First-principles data

r²SCAN+rVV10 gives rhombohedral Rb$_{4}$CeTb$_{3}$S$_{8}$ [No. 166] a minimum terbium–sulfur bond distance d$_{min}$ of 2.78 angstrom, a minimum cerium–sulfur bond distance d$_{min}$ of 2.85 angstrom and a minimum rubidium–sulfur bond distance d$_{min}$ of 3.27 angstrom.
r2SCAN gives SrCo2Ga5 [Immm] a minimum cobalt–gallium bond distance d$_{min}$ of 2.25 angstrom and a minimum strontium–gallium bond distance d$_{min}$ of 3.36 angstrom.
r2SCAN predicts that AuHf2N [Cmcm, no. 63] has a minimum hafnium–nitrogen bond distance d$_{min}$ of 2.23 angstrom and a smallest gold–gold separation d$_{min}$ of 2.76 angstrom.
r2SCAN gives monoclinic Y$_{2}$MoCoSi$_{2}$C [No. 8] a minimum cobalt–carbon bond distance d$_{min}$ of 1.82 angstrom, a minimum molybdenum–carbon bond distance d$_{min}$ of 1.92 angstrom, a minimum cobalt–silicon bond distance d$_{min}$ of 2.32 angstrom and a minimum yttrium–carbon bond distance d$_{min}$ of 2.58 angstrom.
r2SCAN predicts that Ga2SeS2 [Cc] has a minimum gallium–sulfur bond distance d$_{min}$ of 2.21 angstrom and a minimum gallium–selenium bond distance d$_{min}$ of 2.43 angstrom.
r²SCAN+rVV10 gives monoclinic C$_{2}$H$_{6}$CdCl$_{2}$N$_{10}$ [No. 14] a minimum nitrogen–hydrogen bond distance d$_{min}$ of 1.01 angstrom, a smallest nitrogen–nitrogen separation d$_{min}$ of 1.28 angstrom, a minimum carbon–nitrogen bond distance d$_{min}$ of 1.33 angstrom, a minimum hydrogen–chlorine bond distance d$_{min}$ of 2.31 angstrom and a minimum cadmium–nitrogen bond distance d$_{min}$ of 2.36 angstrom.
r²SCAN+rVV10 gives monoclinic Ba$_{2}$As$_{3}$ [No. 14] a smallest arsenic–arsenic separation d$_{min}$ of 2.48 angstrom and a minimum barium–arsenic bond distance d$_{min}$ of 3.23 angstrom.
r2SCAN gives Mn3Sn2Se2 [R-3m] a minimum manganese–selenium bond distance d$_{min}$ of 2.43 angstrom and a minimum manganese–tin bond distance d$_{min}$ of 2.91 angstrom.
r²SCAN+rVV10 predicts that Ni(BrO4)2·6H2O [P-3] has a minimum hydrogen–oxygen bond distance d$_{min}$ of 0.97 angstrom, a minimum bromine–oxygen bond distance d$_{min}$ of 1.62 angstrom and a minimum nickel–oxygen bond distance d$_{min}$ of 2.05 angstrom.
r2SCAN gives orthorhombic Ti$_{6}$Pd$_{5}$Au [No. 65] a minimum titanium–palladium bond distance d$_{min}$ of 2.77 angstrom and a minimum titanium–gold bond distance d$_{min}$ of 2.82 angstrom.
r2SCAN gives orthorhombic La$_{11}$Ag$_{9}$Au$_{4}$ [No. 65] a minimum lanthanum–gold bond distance d$_{min}$ of 3.08 angstrom, a smallest silver–silver separation d$_{min}$ of 3.09 angstrom, a minimum silver–gold bond distance d$_{min}$ of 3.12 angstrom and a minimum lanthanum–silver bond distance d$_{min}$ of 3.25 angstrom.
r²SCAN+rVV10 gives monoclinic MoO$_{2}$(TeO$_{3}$) [No. 14] a minimum molybdenum–oxygen bond distance d$_{min}$ of 1.70 angstrom and a minimum tellurium–oxygen bond distance d$_{min}$ of 1.91 angstrom.
r2SCAN gives rhombohedral K$_{2}$Zr(NH$_{2}$)$_{6}$ [No. 167] a minimum nitrogen–hydrogen bond distance d$_{min}$ of 1.02 angstrom, a minimum zirconium–nitrogen bond distance d$_{min}$ of 2.21 angstrom and a minimum potassium–nitrogen bond distance d$_{min}$ of 3.00 angstrom.
r2SCAN gives hexagonal Ga$_{6}$(BO$_{3}$)$_{5}$F$_{3}$ [No. 176] a minimum boron–oxygen bond distance d$_{min}$ of 1.37 angstrom and a minimum gallium–fluorine bond distance d$_{min}$ of 1.91 angstrom.
r²SCAN+rVV10 predicts that orthorhombic RbCuPu$_{2}$Se$_{4}$ [No. 63] has a minimum copper–selenium bond distance d$_{min}$ of 2.44 angstrom, a minimum plutonium–selenium bond distance d$_{min}$ of 2.87 angstrom and a minimum rubidium–selenium bond distance d$_{min}$ of 3.33 angstrom.
r2SCAN gives rhombohedral Cu$_{6}$Ga [No. 148] a smallest copper–copper separation d$_{min}$ of 2.46 angstrom and a minimum copper–gallium bond distance d$_{min}$ of 2.51 angstrom.